Simulation summary

Formula, Symmetry, Method, Energy above the hull (EAH) [meV/atom], Density [g/cm^3], DFT+SOC formation energy [eV atom⁻¹]
TlMnZrF7, Cmcm, r2SCAN+U, 0.0, 5.29, -3.329